DFT results

We ran r²SCAN on Ag₃Al₂Sc [P6₃/mmc, no. 194] and found that its ωp is 4.51 eV, its rms band velocity at the Fermi level is 5.99 ×10⁵ m/s, its λ × ρ0 is 16.6 ×10⁻¹⁶ Ω m², its minimum plasma frequency is 4.12 eV, its maximum Drude plasma frequency is 5.19 eV and its product of resistivity and electron mean free path along the most favourable axis is 13.9 ×10⁻¹⁶ Ω m².
We ran r²SCAN on Ca₃Ni₆Pd₂Pt [R3̄m, no. 166] and found that its ωp is 3.16 eV, its rms band velocity at the Fermi level is 3.32 ×10⁵ m/s, its λ × ρ0 is 18.4 ×10⁻¹⁶ Ω m², its minimum plasma frequency is 2.85 eV, its maximum Drude plasma frequency is 3.31 eV and its product of resistivity and electron mean free path along the most favourable axis is 16.9 ×10⁻¹⁶ Ω m².
We ran r²SCAN on AgCaSn₃ [Cmmm, no. 65] and found that its ωp is 4.50 eV, its rms band velocity at the Fermi level is 8.27 ×10⁵ m/s, its λ × ρ0 is 21.3 ×10⁻¹⁶ Ω m², its minimum plasma frequency is 2.66 eV, its maximum Drude plasma frequency is 5.33 eV and its product of resistivity and electron mean free path along the most favourable axis is 15.8 ×10⁻¹⁶ Ω m².
We ran r2SCAN+rVV10 on As₂La₄SSn [P2/m, no. 10] and found that its ωp is 1.78 eV, its rms band velocity at the Fermi level is 4.64 ×10⁵ m/s, its λ × ρ0 is 74.2 ×10⁻¹⁶ Ω m², its minimum plasma frequency is 1.42 eV, its maximum Drude plasma frequency is 2.07 eV and its product of resistivity and electron mean free path along the most favourable axis is 53.9 ×10⁻¹⁶ Ω m².